crystal  space group  case  method  result  expt.
2H-SnS₂  P3̄m1, #164  -  DFT-PBEsol  isotropic shear modulus 17.3 GPa; isotropic Young's modulus 42.0 GPa; orientation-averaged Poisson's ratio 0.211; elastic stiffness coefficient c11 122 GPa; elastic stiffness coefficient c12 30.6 GPa; elastic stiffness coefficient c13 5.9 GPa  -
monoclinic La₄GaTeSe₂  P2/m, #10  -  r2SCAN+rVV10  C11 102 GPa; C12 38.4 GPa; C13 45.7 GPa; C22 92.3 GPa; C23 55.9 GPa; C33 90.3 GPa  -
hexagonal W₃Te₂Se₄  P6̄m2, #187  Re_{W}, Wyck. 1a, frac. coords. 0 0 0  r2SCAN+rVV10 with HSE06 band edges  (0/+) thermodynamic transition level above the valence band edge 1.04 eV; (0/+) thermodynamic transition level below the conduction band edge 0.05 eV  -
orthorhombic CaAgCuCl₄  Pnma, #62  -  DFT-r2SCAN  net spin moment 0.00 μ_B/atom  -
hexagonal BaAl₂O₄(0001)/rhombohedral Ba₃V₂O₈(0001) interface  -  -  r2SCAN+rVV10 with HSE06 band edges  Ev(BaAl₂O₄) - Ev(Ba₃V₂O₈) 0.71 eV; Ec(BaAl₂O₄) - Ec(Ba₃V₂O₈) 1.00 eV  -
triclinic C₁₈H₁₈ClFeN  P1̄, #2  -  r2SCAN+rVV10  n-type DOS effective mass 11 m_0; electron effective density of states (Nc) at 300 K 9.3e+20 cm^-3; spacing of the two lowest CBs 0.05 eV; DOS effective mass m*_DOS (holes) 26 m_0; effective density of states in the valence band at 300 K 3.4e+21 cm^-3; ΔE(VB1–VB2) 0.00 eV  -
Ba3HfRu2O9  P63/mmc  -  DFT-r2SCAN  magnitude of e²qQ/h at the Ru site 112 MHz; highest nuclear quadrupole resonance frequency of ruthenium 33.5 MHz  -
monoclinic Cs₂Rh₂NpS₆  C2/m, #12  -  r2SCAN+rVV10  net spin moment 0.00 μ_B/atom  -
Sc2S3  Fddd  -  DFT-HSE06  computed band gap 2.00 eV  band gap = 2.8 eV
Sm contact on AlGaSb₂(001)  -  -  DFT-r2SCAN  interfacial energy per unit area (γ_int) -2.65 J m⁻²  -
Ca2Pt3Ge5  Ibam  -  DFT-r2SCAN  formation enthalpy -0.74 eV atom⁻¹  -
monoclinic Sr₂RuGa₂  C2/m, #12  -  DFT-r2SCAN  C46 -0.2 GPa  -